Computed values

Task: estimate the r²SCAN result for monoclinic Sn2GaSr (C2/c).
Answer: resistivity–mean free path product along the worst axis 29.0 ×10⁻¹⁶ Ω m²